Task: estimate the SevenNet-l3i5 (machine-learned potential) result for K1 La1 Nb2 O6 (P4/mmm).
Answer: volume of the unit cell (10 atoms) 136.3 Å³

Task: estimate the BLYP result for pyrite-type ruthenium disulfide (Pa-3).
Answer: volume of the unit cell (Z = 4) 192.2 Å³

Task: estimate the HSE06 hybrid DFT result for Al2 La1 Nd1 O6 (R32).
Answer: volume of the unit cell (hexagonal axes) 321.0 Å³ and number of formula units Z 3

Task: estimate the r2SCAN+rVV10 result for C1 In1 La3 (Pm-3m).
Answer: volume of the unit cell (5 atoms) 142.9 Å³

Task: estimate the r2SCAN meta-GGA result for Cr1 H5 K3 (P4/mmm).
Answer: volume of the unit cell (Z = 1) 174.2 Å³

Task: estimate the r2SCAN meta-GGA result for Mg1 O6 Sc2 Sn1 (R3).
Answer: volume of the unit cell (hexagonal axes, 30 atoms) 346.3 Å³

Task: estimate the SevenNet-l3i5 (machine-learned potential) result for As1 Ba2 K1 O5 (Immm).
Answer: volume of the unit cell (Z = 2) 309.1 Å³

Task: estimate the r2SCANh result for Be1 N2 Ti1 (Pnma).
Answer: volume of the unit cell (Z = 4) 141.8 Å³

Task: estimate the DFT (PBE) result for Cu1 Mn1 N2 Rb1 (P-4m2).
Answer: volume of the unit cell (5 atoms) 83.65 Å³

Q: What does r2SCAN meta-GGA give for Fe1 Ir1 Mn1 O4 (Imma)?
A: The volume of the unit cell (28 atoms) is 314.2 Å³.

Q: What does DFT (PBEsol) give for cubic niobium carbide?
A: The volume of the unit cell (Z = 4) is 88.01 Å³ and the volume per atom is 11.00 Å³.

Q: What does DFT (PBEsol) give for Al2 In1 Mn1 (I4/mmm)?
A: The volume of the unit cell is 125.0 Å³ and the number of atoms in the cell is 8.

Q: What does r2SCAN meta-GGA give for Al2 Mo1 W1 (P4mm)?
A: The volume of the unit cell (4 atoms) is 61.12 Å³ and the volume per atom is 15.28 Å³.

Q: What does r2SCAN meta-GGA give for Np3 Se5 (Pnma)?
A: The volume of the unit cell is 822.4 Å³ and the number of formula units Z is 4.

Q: What does r2SCAN meta-GGA give for O4 Pb1 Zn2 (Cmmm)?
A: The volume of the unit cell (14 atoms) is 176.7 Å³ and the volume per atom is 12.62 Å³.

Q: What does r2SCAN meta-GGA give for Sr2InSi (C2)?
A: The volume of the unit cell (8 atoms) is 256.6 Å³.

Task: estimate the DFT (PBEsol) result for Ag12 Cu1 Zn2 (Immm).
Answer: volume of the unit cell (30 atoms) 479.3 Å³ and volume per atom 15.98 Å³

Q: What does HSEsol+SOC give for N2 Y3 (P-3m1)?
A: The volume of the unit cell (Z = 1) is 89.36 Å³ and the volume per atom is 17.87 Å³.

Task: estimate the r2SCAN meta-GGA result for Sr2Cu6ZnAl (C2/m).
Answer: volume of the unit cell (Z = 2) 380.8 Å³

Task: estimate the PET-OMat-S (machine-learned potential) result for Ag1 Al6 Nb4 Si3 Zn2 (Pmm2).
Answer: volume of the unit cell 252.2 Å³ and number of formula units Z 1

Task: estimate the MS0 result for Ga1 In3 P6 Sc2 (C222).
Answer: volume of the unit cell (24 atoms) 607.2 Å³

Task: estimate the SevenNet-l3i5+D3(BJ) (machine-learned potential) result for lithium gallate (P4/mmm).
Answer: volume of the unit cell (Z = 1) 33.60 Å³

Task: estimate the r2SCAN+U result for C16H12K2N4O22U (P-1).
Answer: volume of the unit cell (Z = 1) 653.2 Å³ and volume per atom 11.46 Å³

Task: estimate the r2SCAN+rVV10 result for As2 Pb1 Te4 (R-3m).
Answer: volume of the unit cell (hexagonal axes, 21 atoms) 623.9 Å³ and volume per atom 29.71 Å³